DFT results

sulvanite-type NbCu3Te4, W on the Nb site
functional: r²SCAN+rVV10 with HSE06 band edges
remark: further charges may be stable
E_ZPL (hole capture, initial charge 0): 1.08 eV
Franck–Condon relaxation energy on hole trapping by the 0 charge state: 0.02 eV
luminescence band maximum for radiative capture of a hole by the defect with charge 0: 1.06 eV
emission FWHM at 300 K for hole capture in charge state 0: 0.08 eV

Cs3IO5 (Cmcm), O monovacancy, 8g site at (0.19, 0.75, 0.25)
functional: r²SCAN with HSE06 band edges
remark: further charges may be stable
zero-phonon line energy E_ZPL for capture of an electron by the defect with charge +1: 2.44 eV
reorganisation energy λ for electron capture by a centre of charge +1: 1.18 eV
mean phonon energy Eph for capture of an electron by the +1 charge state: 50 meV
lower-bound estimate of the Huang–Rhys parameter S for electron trapping in charge state +1: 23.6
classical barrier height Eb for radiationless electron capture at defect charge +1: 0.33 eV
peak emission energy Eem for electron capture at charge +1 (if radiative): 1.25 eV